PET-OMat-S (machine-learned potential) predicts that Cs2Na3LiP2 [Pm] has a cell volume V (8 atoms) of 248.1 Å³.
r2SCAN+SOC gives Ag7Cd [No. 69] a conventional cell volume of 562.2 Å³ and a number of formula units Z of 4.
PET-OMAD-S (machine-learned potential) gives Ta2W3Sn [Cmmm] a unit cell volume of 202.9 Å³ and a number of formula units Z of 2.
r2SCAN predicts that Zn12InAl6 [No. 166] has a cell volume V (hexagonal axes, Z = 3) of 968.4 Å³.
SevenNet-l3i5 (machine-learned potential) predicts that Cd3InAlO6 [No. 160] has a unit cell volume (hexagonal axes, Z = 3) of 483.0 Å³.
PET-OMAD-S (machine-learned potential) predicts that CdZn5S6 [P3m1] has a volume of the conventional unit cell (12 atoms) of 241.0 Å³.
r2SCAN gives Na2MgHf2S6 [No. 12] a conventional cell volume (Z = 2) of 477.2 Å³ and a volume per atom of 21.69 Å³.
MACE-MPA-0 (machine-learned potential) gives ZrNbO4 [No. 115] a volume of the conventional unit cell of 67.85 Å³ and a number of atoms in the cell of 6.